Simulation summary

At the DFT-r2SCAN level, trigonal NiTi3S6 (P-31c) shows a cell volume V of 343.0 Å³ and a number of formula units Z of 2.

At the DFT-r2SCAN level, HfFePt2 (P4/mmm) shows a cell volume V (Z = 1) of 61.73 Å³.

According to DFT (LDA), V2CGe MAX phase has a cell volume V of 90.15 Å³ and a number of formula units Z of 2.

According to r²SCAN+rVV10, orthorhombic Ba2CaBi2 (Cmc2_1) has a cell volume V (20 atoms) of 867.0 Å³.

According to DFT-PBEsol, monoclinic gallium antimonide (P2/m) has a cell volume V (Z = 1) of 45.84 Å³ and a volume per atom of 22.92 Å³.

According to DFT-PBE, monoclinic GeSi2N4 (Pm) has a cell volume V (14 atoms) of 157.8 Å³.

According to DFT-r2SCAN, tetragonal Cd4SnSe5 (I4/mmm) has a cell volume V (20 atoms) of 475.2 Å³.

According to r²SCAN+rVV10, trigonal LiLaO2 (P3m1) has a cell volume V (4 atoms) of 61.84 Å³.

According to GFN1-xTB (tight binding), orthorhombic CoNi2Si6 (Immm) has a cell volume V of 259.1 Å³ and a number of atoms in the cell of 18.

According to r²SCAN+rVV10, monoclinic Cs2K3TlBr6 (C2/m) has a cell volume V (Z = 2) of 933.8 Å³ and a volume per atom of 38.91 Å³.

At the DFT (LDA) level, Ti2WAl (P4/mmm) shows a cell volume V (Z = 1) of 61.31 Å³.

According to DFT-r2SCAN, tetragonal AuCuIn4 (P4/mmm) has a cell volume V (6 atoms) of 133.1 Å³.

At the PET-MAD-S 1.6 (machine-learned potential) level, Hf2CSi (Pmm2) shows a cell volume V (4 atoms) of 65.27 Å³ and a volume per atom of 16.32 Å³.

According to DFT-r2SCAN, monoclinic CuPtTe4 (P2/m) has a cell volume V (6 atoms) of 150.7 Å³.

According to DFT-r2SCAN, cubic iridium ditelluride (Pa-3) has a cell volume V (Z = 4) of 274.7 Å³.

At the SevenNet-0 (machine-learned potential) level, WRu5Si4 (P4/mmm) shows a cell volume V (10 atoms) of 132.5 Å³ and a volume per atom of 13.25 Å³.

According to DFT-PBEsol, BaSrHf2O6 (P4/mmm) has a cell volume V of 139.9 Å³ and a number of atoms in the cell of 10.

At the MACE-MPA-0 (machine-learned potential) level, tetragonal Nb2Ti2CN3 (I4/mmm) shows a cell volume V of 164.4 Å³ and a number of atoms in the cell of 16.

At the DFT-PBEsol level, Sr3CoC3P2N (Pm) shows a cell volume V (20 atoms) of 398.4 Å³.

According to SevenNet-l3i5+D3(BJ) (machine-learned potential), triclinic Sc3CuO6 (P-1) has a cell volume V of 109.5 Å³ and a number of atoms in the cell of 10.

At the DFT-r2SCAN level, tetragonal Hg5CdZn2S8 (P-42m) shows a cell volume V of 386.2 Å³, a number of formula units Z of 1 and a volume per atom of 24.14 Å³.

According to rSCAN, orthorhombic TaNb3P4 (Pmmm) has a cell volume V of 129.1 Å³ and a number of atoms in the cell of 8.

According to DFT-r2SCAN, Ag2CdGeSeTe3 (Cm) has a cell volume V of 490.8 Å³ and a number of formula units Z of 2.

At the DFT-PBEsol level, rhombohedral Pd4Mo (R-3m) shows a cell volume V (hexagonal axes, Z = 3) of 220.8 Å³ and a volume per atom of 14.72 Å³.

According to DFT-r2SCAN, tetragonal KRbH2I4 (I422) has a cell volume V of 586.9 Å³, a number of formula units Z of 2 and a volume per atom of 36.68 Å³.

According to r²SCAN+D4, TiNI (P42/nmc) has a cell volume V (12 atoms) of 253.9 Å³.

At the PET-OMAD-S (machine-learned potential) level, tetragonal Cs5ClBr4 (I4/m) shows a cell volume V of 906.4 Å³, a number of formula units Z of 2 and a volume per atom of 45.32 Å³.

At the PET-OMat-S (machine-learned potential) level, spinel Ge2SiN4 shows a cell volume V (Z = 8) of 538.0 Å³.

At the DFT-r2SCAN level, orthorhombic FeIn4Si5 (Pmm2) shows a cell volume V (Z = 8) of 1630 Å³.

According to DFT-r2SCAN, triclinic Li2MnScO4 (P-1) has a cell volume V of 150.6 Å³ and a number of atoms in the cell of 16.

At the DFT-PBE level, HfTiGe2 (Pmmn) shows a cell volume V of 141.3 Å³, a number of formula units Z of 2 and a volume per atom of 17.66 Å³.

According to HISS, monoclinic BaZnIn (C2/m) has a cell volume V (12 atoms) of 360.8 Å³.